HSE06 hybrid DFT gives Si7C in P-43m a calculated band gap E_g of 0.20 eV. r²SCAN with spin–orbit coupling gives electrons in SrAl2Si2O8 in C2/c a thermopower at 300 K for a doping level of 1e+18 cm⁻³ of -396 uV/K, a thermopower at 300 K for a doping level of 1e+19 cm⁻³ of -206 uV/K and a thermopower at 300 K for a doping level of 1e+20 cm⁻³ of -64 uV/K.